| crystal | space group | system | functional | remark | result |
|---|---|---|---|---|---|
| Ta4SiC2 | Cmcm | element: Ta | r2SCAN, harmonic, at constant volume | - | constant-volume heat capacity at 298 K (r2SCAN, harmonic approximation) 140.0 J/(mol K) |
| Sr3BaSi8 | R32, No. 155 | - | r2SCAN | - | average linear CTE at 300 K 10.96 ×10⁻⁶ K⁻¹; Grüneisen parameter at 300 K 1.300; heat capacity at 300 K under constant pressure 274.9 J/(mol K); S_298.15 366.1 J/(mol K) |
| Mg4VO5 | I4/m | - | r2SCAN+U | - | isochoric molar heat capacity at 50 K 5 J/(mol K); isochoric molar heat capacity at 100 K 44 J/(mol K); isochoric molar heat capacity at 200 K 137 J/(mol K); isochoric molar heat capacity at 298 K 186 J/(mol K); isochoric molar heat capacity at 600 K 231 J/(mol K); isochoric molar heat capacity at 1000 K 243 J/(mol K) |
| Ta0.7Zr0.3O2.35 glass | - | - | r2SCAN+rVV10 | a learned potential made the glass | phonon contribution to the entropy at 300 K 2.39 k_B per atom; ZPVE 70.9 meV atom⁻¹ |